Simulation summary

1. Sc3SbTe3 in I4_132, #214, zinc in an interstitial position: r2SCAN+rVV10 binding energy of one added Zn atom -0.80 eV, voltage for one added Zn atom -0.40 V, volume that one added Zn atom takes up 12.7 Å³, change of the cell's net moment with one Zn atom added 0.00 μB